DFT results

Q: What does r2SCAN+rVV10 give for monoclinic Ag₂Sn₃Te₄ (No. 12)?
A: The C46 is 17.9 GPa.

Q: What does r2SCAN+rVV10 give for rhombohedral BaSr₈As₆ (No. 148)?
A: The C11 is 69.7 GPa, the C12 is 31.1 GPa, the C13 is 31.0 GPa, the C33 is 22.2 GPa, the C44 is 30.4 GPa and the C14 is 0.0 GPa.

Task: estimate the r2SCAN meta-GGA result for orthorhombic Cu₆ZnIn (No. 25).
Answer: C44 35.5 GPa, C55 32.5 GPa and C66 46.8 GPa

Q: What does r2SCAN meta-GGA give for rhombohedral SrSiF (No. 166)?
A: The C11 is 129 GPa, the C12 is 45.1 GPa, the C13 is 33.9 GPa, the C33 is 106 GPa, the C44 is 44.2 GPa and the C14 is 9.9 GPa.

Task: estimate the r2SCAN+rVV10 result for monoclinic Sn₂O₃ (No. 12).
Answer: C46 28.6 GPa

Q: What does r2SCAN meta-GGA give for orthorhombic Bi₂O₂(BO₃) (No. 36)?
A: The C44 is 42.9 GPa, the C55 is 33.0 GPa and the C66 is 50.3 GPa.

Q: What does r2SCAN meta-GGA give for monoclinic Th₂Re₂Si₂C (No. 12)?
A: The C11 is 201 GPa, the C12 is 119 GPa, the C13 is 82.6 GPa, the C22 is 285 GPa, the C23 is 81.3 GPa and the C33 is 263 GPa.

Task: estimate the r2SCAN meta-GGA result for tetragonal AgAu₄ (No. 87).
Answer: C11 169 GPa, C12 127 GPa, C13 133 GPa, C33 162 GPa, C44 33.5 GPa and C66 26.7 GPa

Task: estimate the r2SCAN meta-GGA result for triclinic Cu₂ZnSnSeS₃ (No. 1).
Answer: C11 97.8 GPa, C12 61.0 GPa, C13 61.3 GPa, C22 98.0 GPa, C23 61.3 GPa and C33 99.2 GPa

Q: What does r2SCAN meta-GGA give for hexagonal Fe₃Si (No. 194)?
A: The C11 is 267 GPa, the C12 is 138 GPa, the C13 is 87.6 GPa, the C33 is 350 GPa and the C44 is 37.0 GPa.

Task: estimate the r2SCAN meta-GGA result for cubic ScMgAu₂ (No. 225).
Answer: C11 138 GPa, C12 90.5 GPa and C44 53.0 GPa

Task: estimate the r2SCAN meta-GGA result for monoclinic La₄Pd₃Au₅ (No. 6).
Answer: C11 105 GPa, C12 76.6 GPa, C13 56.6 GPa, C22 98.9 GPa, C23 79.1 GPa and C33 138 GPa

Q: What does r2SCAN+rVV10 give for monoclinic BaAs₃ (No. 12)?
A: The C11 is 80.8 GPa, the C12 is 27.4 GPa, the C13 is 31.0 GPa, the C22 is 80.1 GPa, the C23 is 22.1 GPa and the C33 is 64.3 GPa.